DFT results

compound; space group; method; remark; result
ScB3N4; C2/m; rev-vdW-DF2; -; conventional cell volume (Z = 4) 320.3 Å³
Bi6LaN8O32Ru; Cm; r2SCAN+rVV10; -; "cell volume V 1226 Å³; number of formula units Z 2"
ordered Mg0.5Zn0.5O; I4_1/amd; PET-MAD-S 1.6 (machine-learned potential); -; "unit cell volume 152.7 Å³; number of atoms in the cell 16"
silver plumbite (Ag2PbO2); C2/c; r2SCAN+rVV10; -; unit-cell volume (Z = 4) 341.2 Å³
Au3CoNi2O6; C2/m; HSE; "not the ground state; doubtful"; "volume of the unit cell 272.4 Å³; number of formula units Z 2; volume per atom 11.35 Å³"
Pb3SSe2; P-3m1; HSE; -; unit cell volume (Z = 1) 170.6 Å³
NiPtZn10; Imm2; r²SCAN; -; unit cell volume (Z = 2) 324.8 Å³
CNVW; Pmm2; SevenNet-l3i5 (machine-learned potential); -; "cell volume 38.81 Å³; number of formula units Z 1; volume per atom 9.703 Å³"
Co5IrV6; Immm; PET-OMat-S (machine-learned potential); -; "unit cell volume (Z = 2) 301.2 Å³; volume per atom 12.55 Å³"
Al2BiCuSe2; I-4m2; r²SCAN; -; volume of the conventional unit cell (Z = 2) 297.7 Å³
CdCoPt4; P4/mmm; r²SCAN; -; unit cell volume (Z = 1) 90.85 Å³
Hg5Se4Te; R3m; GAM; -; volume of the unit cell (hexagonal axes, 30 atoms) 1024 Å³
BiS3Si; P2_1/c; r2SCAN+rVV10; -; "volume of the conventional unit cell (20 atoms) 458.8 Å³; volume per atom 22.94 Å³"
W; Im-3m; MS2; -; "volume of the conventional unit cell (2 atoms) 31.22 Å³; volume per atom 15.61 Å³"
O5RhSc2; Pmn2_1; r²SCAN; -; "unit cell volume 941.6 Å³; number of atoms in the cell 80"
CO3Zr4; Pm-3m; GGA-PBEsol; -; "unit cell volume 95.44 Å³; number of atoms in the cell 8; volume per atom 11.93 Å³"
Fe3MnSi4; R3; GGA-PBEsol; -; "unit cell volume (hexagonal axes) 258.7 Å³; number of atoms in the cell 24"
As2GaIn5P2Sb2; C2; MACE-MPA-0+D3(BJ) (machine-learned potential); -; volume of the conventional unit cell (Z = 2) 684.6 Å³
C5Ta2W3; Amm2; GGA-PBEsol; -; conventional cell volume (Z = 2) 213.4 Å³
AgCu2Ru; F-43m; GGA-PBEsol; -; cell volume V (16 atoms) 216.8 Å³
L12 Au3Ni; Pm-3m; EAM (force field); -; "unit cell volume 62.37 Å³; number of atoms in the cell 4"
TaNbTiSi6; P2; r²SCAN; -; "unit cell volume 128.8 Å³; number of atoms in the cell 9"
AsS5Sc3Y3; Cm; HSE; -; "unit cell volume (Z = 2) 473.7 Å³; volume per atom 19.74 Å³"
NiAgCu6; Pmm2; HSE; -; cell volume V (Z = 1) 100.6 Å³